Computed values

Calculations on interstitial oxygen in BaSn₂O₃ (C2/c) (in the growth that favours it most) with r2SCAN with HSE06 band edges (remark: further charges may be stable) yield a defect formation energy ΔHD,q (q = 0, EF = EV) of 0.99 eV, a defect formation energy ΔHD,q (q = -1, EF = EV) of 2.48 eV and a defect formation energy ΔHD,q (q = -2, EF = EV) of 3.46 eV.